Calculated properties

| Compound | Symmetry | Functional | Layer work function [eV] | Layer thickness between outermost nuclei [Å] | Layer spacing in the crystal [Å] | Shortest contact between layers [Å] |
|---|---|---|---|---|---|---|
| BaMnSi | Cmcm, #63 | r²SCAN+rVV10 | 2.21 | 5.50 | 9.84 | 4.82 |